PBEsol+DMFT predicts that monoclinic Ir2Cu2SO5 (Cm) has a γ of 20.03 mJ/(mol K²).
PBEsol+DMFT predicts that tetragonal Ba2TiTaO6 (P4/mmm) has a γ of 8.17 mJ/(mol K²).
PBEsol+DMFT predicts that corundum V2O3 (R-3c) (-3% biaxial strain in the (10-10) plane, other dimensions held) has a γ of 28.145 mJ/(mol K²).
PBEsol+DMFT predicts that trigonal NiCu5 (10-10) (P-3m1) (4.3 Å film) has a γ of 10.560 mJ/(mol K²).